According to r2SCAN, rhombohedral CoPd (R-3m, #166) has a cell volume V (hexagonal axes, Z = 3) of 78.60 Å³ and a volume per atom of 13.10 Å³.
At the r2SCAN level, rhombohedral Ti5SnC3S (R3m, #160) shows a cell volume V (hexagonal axes) of 388.8 Å³ and a number of formula units Z of 3.